With DFT (PBE), we obtain for monoclinic Pt2Ru2GeSi3 (space group Pm) a unit cell volume of 118.0 Å³ and a number of formula units Z of 1.

With DFT (r2SCAN), we obtain for orthorhombic CaPbHf2O6 (space group Imm2) a unit cell volume (Z = 2) of 267.8 Å³.